At the revPBE level, cubic Ag-Cu-Sn compound AgCuSn (F-43m, cubic) shows a lowest ω_opt(Γ) (< 0 if imaginary) of 108.7 cm^-1.

According to PBEsol, rhombohedral gallium aluminum arsenide GaAlAs2 (R-3m, rhombohedral) has a lowest ω_opt(Γ) (< 0 if imaginary) of 91.95 cm^-1.